First-principles data

Formula & Space group & Method & Result \\
\hline
V$_{4}$O$_{5}$F$_{7}$ & P1 & r²SCAN+U & elastic constant C$_{45}$ 4.1 GPa; elastic constant C$_{46}$ 2.0 GPa; elastic constant C$_{56}$ -19.3 GPa \\
Ba4Te2SeS & P2/m & r²SCAN+rVV10 & elastic constant C$_{44}$ 30.4 GPa; elastic constant C$_{55}$ 30.4 GPa; elastic constant C$_{66}$ 21.7 GPa; elastic constant C$_{15}$ -10.9 GPa; elastic constant C$_{25}$ 10.9 GPa; elastic constant C$_{35}$ 0.0 GPa \\
1T-SiTe$_{2}$ & P-3m1 & r²SCAN+rVV10 & elastic constant C$_{11}$ 83.6 GPa; elastic constant C$_{12}$ 58.5 GPa; elastic constant C$_{13}$ 11.3 GPa; elastic constant C$_{33}$ 29.8 GPa; elastic constant C$_{44}$ 7.9 GPa; elastic constant C$_{14}$ -2.7 GPa \\
Ba2SiTe2Se2 & P21/m & r²SCAN+rVV10 & elastic constant C$_{44}$ 19.2 GPa; elastic constant C$_{55}$ 21.0 GPa; elastic constant C$_{66}$ 11.9 GPa; elastic constant C$_{15}$ -13.1 GPa; elastic constant C$_{25}$ 0.3 GPa; elastic constant C$_{35}$ 6.7 GPa \\
La$_{3}$YS$_{4}$ & Cmmm & DFT-r2SCAN & elastic constant C$_{11}$ 140 GPa; elastic constant C$_{12}$ 28.0 GPa; elastic constant C$_{13}$ 94.4 GPa; elastic constant C$_{22}$ 207 GPa; elastic constant C$_{23}$ 26.6 GPa; elastic constant C$_{33}$ 139 GPa \\
K$_{4}$MnMo$_{4}$O$_{15}$ & P-3 & r²SCAN+U & elastic constant C$_{11}$ 81.1 GPa; elastic constant C$_{12}$ 36.3 GPa; elastic constant C$_{13}$ 25.0 GPa; elastic constant C$_{33}$ 51.7 GPa; elastic constant C$_{44}$ 15.6 GPa; elastic constant C$_{14}$ -1.5 GPa \\
ZrCu$_{4}$Zn & F-43m & DFT-r2SCAN & elastic constant C$_{11}$ 212 GPa; elastic constant C$_{12}$ 117 GPa; elastic constant C$_{44}$ 80.3 GPa \\
Sr2Ca3As4 & P21/c & r²SCAN+rVV10 & elastic constant C$_{44}$ 35.1 GPa; elastic constant C$_{55}$ 31.9 GPa; elastic constant C$_{66}$ 32.4 GPa; elastic constant C$_{15}$ 5.2 GPa; elastic constant C$_{25}$ -0.3 GPa; elastic constant C$_{35}$ 1.4 GPa \\
strontium ye'elimite (Sr$_{4}$Al$_{6}$O$_{12}$(SO$_{4}$)) & I-43m & DFT-r2SCAN & elastic constant C$_{11}$ 117 GPa; elastic constant C$_{12}$ 72.8 GPa; elastic constant C$_{44}$ 43.0 GPa \\
Ba$_{6}$AgAu & R-3 & DFT-r2SCAN & elastic constant C$_{15}$ 0.5 GPa \\
ZrNi$_{4}$Al$_{3}$ & R-3m & DFT-r2SCAN & elastic constant C$_{11}$ 280 GPa; elastic constant C$_{12}$ 106 GPa; elastic constant C$_{13}$ 126 GPa; elastic constant C$_{33}$ 169 GPa; elastic constant C$_{44}$ 76.0 GPa; elastic constant C$_{14}$ -17.8 GPa \\
Cu$_{5}$Si$_{2}$S$_{7}$ & Cc & DFT-r2SCAN & elastic constant C$_{46}$ -1.1 GPa \\